Calculated properties

MgCsCl3 in P63/mmc / PET-OMat-S (machine-learned potential) / volume of the conventional unit cell 301.5 Å³ / number of formula units Z 2 / volume per atom 30.15 Å³
W5Nb2 in R-3m / PET-MAD-S 1.6 (machine-learned potential) / cell volume (hexagonal axes, 21 atoms) 347.3 Å³
Ga6Hf5 in Cmmm / DFT-r2SCAN / unit cell volume 398.0 Å³ / number of atoms in the cell 22 / volume per atom 18.09 Å³
Cd4PbS5 in I4/mmm / PET-MAD-S 1.6 (machine-learned potential) / unit-cell volume (20 atoms) 430.7 Å³
UNbB4 in Pbam / DFT-r2SCAN / unit cell volume 265.4 Å³ / number of atoms in the cell 24
PbO in Ibam / DFT-r2SCAN / conventional cell volume 658.9 Å³ / number of atoms in the cell 32
NbTaCN in Pmm2 / DFT-PBE / volume of the unit cell (Z = 2) 89.96 Å³
CrCs3O4Cl in I4/mcm / DFT-r2SCAN / unit cell volume 952.9 Å³ / number of atoms in the cell 36 / volume per atom 26.47 Å³
Cd4SSe2Te in P2/m / PET-MAD-S 1.6 (machine-learned potential) / unit-cell volume 188.7 Å³ / number of formula units Z 1
AlZn2Au6Ag in P4/mmm / r2SCAN+rVV10 / volume of the unit cell (Z = 1) 161.7 Å³
TaBiSn2O6 in P4/mmm / DFT-r2SCAN / volume of the unit cell (Z = 1) 150.2 Å³
ordered NiGe0.5Si0.5 in Pmn21 / DFT-PBEsol / cell volume V (8 atoms) 99.60 Å³